Calculated properties

EAM (force field) run on orthorhombic TaW5 (space group #65), at 3 GPa finished: lowest optical phonon at the zone centre (negative if imaginary) = 123.0 cm⁻¹
DFT-r2SCAN run on CuTlSe2 (space group I-42d), on the lattice of CuInSe2 finished: lowest optical phonon at the zone centre (negative if imaginary) = 41.26 cm⁻¹
DFT-PBEsol run on trigonal ZnO (space group #156) finished: lowest optical phonon at the zone centre (negative if imaginary) = 55.19 cm⁻¹
MACE-MPA-0 (machine-learned potential) run on trigonal AuMgBi (space group #156) finished: lowest optical phonon at the zone centre (negative if imaginary) = 28.11 cm⁻¹
DFT-r2SCAN run on CaLaS2F (space group P4/nmm) finished: lowest optical phonon at the zone centre (negative if imaginary) = -25.63 cm⁻¹
DFT-r2SCAN run on tetragonal PrOF (space group #129) finished: lowest optical phonon at the zone centre (negative if imaginary) = 91.05 cm⁻¹
DFT (LDA) run on cubic CaYCu4 (space group #216) finished: lowest optical phonon at the zone centre (negative if imaginary) = 107.1 cm⁻¹
DFT-r2SCAN run on Y2CuGa (space group Fm-3m) finished: lowest optical phonon at the zone centre (negative if imaginary) = 72.96 cm⁻¹
DFT (LDA) run on orthorhombic AgMg3Zn2 (space group #38) finished: lowest optical phonon at the zone centre (negative if imaginary) = 101.4 cm⁻¹
DFT-r2SCAN run on tetragonal ordered AlP0.4As0.4Sb0.2 (space group #119) finished: lowest optical phonon at the zone centre (negative if imaginary) = 66.64 cm⁻¹, mean lattice thermal conductivity at 300 K = 37.92 W/(m K), lattice thermal conductivity across the c axis at 300 K = 46.09 W/(m K), mean lattice thermal conductivity at 300 K with a single isotope of each element = 38.36 W/(m K)
DFT-r2SCAN run on tetragonal CoSn2 (space group #140), uniaxial strain ∥ [100]: +2.4% finished: lowest optical phonon at the zone centre (negative if imaginary) = 97.71 cm⁻¹
PET-OMat-S (machine-learned potential) run on AgF (space group P63/mmc), -2.4% biaxial strain in the (0001) plane finished: lowest optical phonon at the zone centre (negative if imaginary) = 47.19 cm⁻¹